DFT results

V2Nb2S5Se3 (space group Pm), spins alternating (001) planes by SOGGA11 => near-Fermi-level density of states (DOS, window half-width ≈ 0.4 eV) 0.618 states/eV per atom, DOS spin polarization near E_F 4.01 %, maximum local spin moment 0.462 μB
V2SeS (space group Pmc21) by vdW-DF-C09 => near-Fermi-level density of states (DOS, window half-width ≈ 0.4 eV) 0.837 states/eV per atom
Ge10SiC (space group Cm, No. 8), at 1 GPa by LDA => near-Fermi-level density of states (DOS, window half-width ≈ 0.4 eV) 0.094 states/eV per atom
V3Mn2ReCo3Pt3 (space group P-1, No. 2) by GGA-PBEsol (remark: doubtful) => near-Fermi-level density of states (DOS, window half-width ≈ 0.4 eV) 0.829 states/eV per atom, DOS spin polarization near E_F -2.28 %, Hill shear modulus 153.8 GPa, E_VRH 382.8 GPa, highest zone-center phonon frequency of the computed cell 283.1 cm-1, maximum local spin moment 2.172 μB
Sn4Si3Ge5 (space group Cm, No. 8), Ga incorporated on the Sn sublattice (Ga_Sn) (site 2 of 4), 6.25% Ga-doped by BEEF-vdW => near-Fermi-level density of states (DOS, window half-width ≈ 0.4 eV) 0.106 states/eV per atom
La2Pd4AuSb3 (space group P-4m2, No. 115), neutral Sb vacancy (V_Sb) (4-fold site), 30-atom supercell by HSE06 => near-Fermi-level density of states (DOS, window half-width ≈ 0.4 eV) 0.414 states/eV per atom
TaNbMo12 (space group R-3, No. 148) by r²SCAN+SOC => near-Fermi-level density of states (DOS, window half-width ≈ 0.4 eV) 0.516 states/eV per atom
full-Heusler FeCo2Ge, Si incorporated on the Co sublattice (Si_Co), 1 out of 16 by GGA-PBEsol => near-Fermi-level density of states (DOS, window half-width ≈ 0.4 eV) 1.003 states/eV per atom, DOS spin polarization near E_F -60.01 %, total magnetic moment per cell 39.67 μB, maximum local spin moment 2.791 μB
In3AlAsSb3 (space group P3m1, No. 156), Sn incorporated on the Al sublattice (Sn_Al), 1 out of 4 by MS-PBEl => near-Fermi-level density of states (DOS, window half-width ≈ 0.4 eV) 0.093 states/eV per atom
BaAu2In (space group R-3m), neutral In interstitial, 32-atom cell by MS1 => near-Fermi-level density of states (DOS, window half-width ≈ 0.4 eV) 0.524 states/eV per atom
MnPd3 (space group P63/mmc), neutral Pd vacancy, 24-atom cell by GGA-PBEsol => near-Fermi-level density of states (DOS, window half-width ≈ 0.4 eV) 1.025 states/eV per atom, DOS spin polarization near E_F 16.01 %, total magnetic moment per cell 27.77 μB, maximum local spin moment 3.986 μB
W8Cr (space group I4/mmm) by r²SCAN => near-Fermi-level density of states (DOS, window half-width ≈ 0.4 eV) 0.495 states/eV per atom